DFT results

TeSO4 (Cc) / r2SCAN meta-GGA / first moment of the normalized tellurium partial phonon density of states 170 cm-1 / first moment of the normalized sulfur partial phonon density of states 472 cm-1 / first moment of the normalized oxygen partial phonon density of states 423 cm-1
Mn2PS6 (P-31m) / r²SCAN+rVV10 / rms thermal displacement of Mn atoms parallel to c at 298 K 0.104 Å / root mean square atomic displacement (Mn, ⊥ c, 298 K) 0.067 Å / rms thermal displacement of P atoms parallel to c at 298 K 0.105 Å / root mean square atomic displacement (P, ⊥ c, 298 K) 0.074 Å / rms thermal displacement of S atoms parallel to c at 298 K 0.102 Å / root mean square atomic displacement (S, ⊥ c, 298 K) 0.079 Å
Na2YPaTe4 (P2/m) / r²SCAN+rVV10 / nearest-neighbour Y–Te distance 3.09 Å / nearest-neighbour Pa–Te distance 3.13 Å / nearest-neighbour Na–Te distance 3.17 Å
germanium, v_Ge center / r²SCAN with HSE06 band edges (remark: In silicon so small a cell misses the pairing of the vacancy's bonds, so +1 comes out stable, which it isn't, and in r2SCAN the levels were 0.4 eV off) / unpaired-electron count n_unp at a net charge of 0 0.00 / unpaired-electron count n_unp at a net charge of -1 1 / unpaired-electron count n_unp at a net charge of -2 0.00 / unpaired-electron count n_unp at a net charge of -3 1
BaCrO3 (C2221) / r²SCAN+U / ratio of bulk modulus to shear modulus 1.69 / longitudinal speed of sound 6.24 km s⁻¹ / transverse sound velocity 3.59 km s⁻¹ / Debye-averaged speed of sound 3.99 km s⁻¹ / θ_D 508 K / minimal lattice thermal conductivity (k_min) 1.4 W/mK
Y3Zr3NbN8 (R-3m) / r2SCAN meta-GGA / calculated bandgap 0.00 eV
Mn2TiSe6 (C2/m) / r²SCAN+rVV10 (remark: has imaginary modes) / frequency of the most unstable phonon mode -102 cm-1
GeS3 (P21/c) / r²SCAN+rVV10 / E_f -0.24 eV/atom
MnFeSn4 (I422) / r2SCAN meta-GGA / magnetization M 0.00 μ_B/atom
Zr2NiIr (Amm2) / r2SCAN meta-GGA / color coordinate L* 79 / a* coordinate in CIELAB color space 1 / CIE b* 4 / CIELAB chroma 4
RbScSn2F8 (P-1) / HSE06 hybrid DFT / calculated minimum direct band gap 4.43 eV / calculated SOC-corrected band gap 4.07 eV / calculated spin-orbit-corrected direct band-gap energy 4.40 eV
NbAl2 (Cmmm) / r2SCAN meta-GGA / stiffness matrix element C44 86.4 GPa / stiffness matrix element C55 121 GPa / stiffness matrix element C66 94.5 GPa
RaSn (Cmcm) / r2SCAN meta-GGA / magnetization M 0.00 μ_B/atom
germanium (111)/ScRh3 interface / r²SCAN with HSE06 band edges (remark: this method failed its lab check) / Schottky barrier Φ_n 0.59 eV / Schottky barrier Φ_p 0.06 eV
MgNi15Ge4 (P4/mmm) / r2SCAN meta-GGA / DOS at E_F 0.55 per eV per atom
ordered Hf0.5Ti1.5Mn (P4/mmm) / r2SCAN meta-GGA / bandwidth of hyperbolic dispersion 0.00 eV / mean imaginary part of the interband dielectric function from 800 to 2500 nm 38